Simulation summary

1. TiCl3, isolated sheet, +2% uniaxial strain along a shortest lattice vector: WC net magnetic moment 0.25 μB/atom
2. PbB2S4 [#97]: PBEsol lowest optical phonon at the zone centre (negative if imaginary) 41.07 cm⁻¹
3. PdMoTi2 [#225]: r2SCAN interband ε2 (3 eV) 21, interband ε2 (5 eV) 9.9
4. YbFe2O4 [R-3m]: vdW-DF-cx lattice constant a 3.455 Å, lattice constant c 24.756 Å; vs measured: a = 3.455 Å (YbFe2O4 type, single crystal, X-ray diffraction)
5. MnK2Cl5 [#107]: r²SCAN+U+rVV10 formation energy -1.75 eV/atom
6. Os2Sr3O9 [#166]: r2SCAN mean Bader basin volume (Sr) 15.6 Å³, mean Bader basin volume (Os) 9.8 Å³, mean Bader basin volume (O) 12.1 Å³
7. K2MgSiTe4 [I-4]: LDA volume 33.6 Å³/atom
8. RhBiS2 [#156]: r²SCAN+rVV10 interband ε2 (0.5 eV) 1.0, interband ε2 (0.75 eV) 6.2, interband ε2 (1 eV) 14, interband ε2 (1.25 eV) 31, interband ε2 (1.5 eV) 24, interband ε2 (2 eV) 16
9. Nb2GaTe4 [#14]: r²SCAN+rVV10 field gradient Vzz (Ga) -12.3 ×10²¹ V/m², field gradient's asymmetry (Ga) 0.61, quadrupole coupling size (Ga) 50.9 MHz, highest NQR line (Ga) 27.0 MHz
10. Rh4ZrSc3SbTe3 [#111]: r²SCAN+rVV10 formation energy -1.17 eV/atom
11. AlN, carbon–lithium complex (C_N–Li_Al): HSE06 (remark: C_N–Li_Al(+5) can rearrange into a lower defect; C_N–Li_Al(+5) may not be converged; C_N–Li_Al can rearrange into a lower defect) net spin moment (charge +5) 0 μB
12. Na5CuN2 [I4/mmm], +0.5% uniaxial strain along [001]: PBEsol density of states within about 0.2 eV of the Fermi level 0.429 states/eV per atom, energy relative to the unstrained cell 0.135 meV/atom, uniaxial stress, positive in tension 0.546 GPa
13. Tl3NpBr6 [P21/c]: r²SCAN+U magnetisation 0.12 T
14. FeLaBa2O6 [#225], at 600 K: r²SCAN+U frequency below which heat is carried (50%) 97 cm-1, frequency below which heat is carried (90%) 382 cm-1
15. Ir2Rh2FeY2B4 [#69]: r2SCAN reflectance (450 nm) 51 %, reflectance (550 nm) 55 %, reflectance (633 nm) 52 %, reflectance (650 nm) 51 %
16. Ru6SiSb [#123]: MACE-MPA-0 (machine-learned potential) formation energy 0.12 eV/atom